Calculated properties

* HfO2 (space group Pca21), Hf vacancy: hybrid DFT (HSE06) (remark: v_Hf(0) can rearrange into a lower defect; the host may rearrange around v_Hf(0); v_Hf can rearrange into a lower defect) net spin moment (charge 0) 0 μB
* aluminum nitride (AlN), (N_i + O_N) complex: hybrid DFT (HSE06) (remark: O_N–N_i(-2) has rearranged away from the named sites) net spin moment (charge -2) 0 μB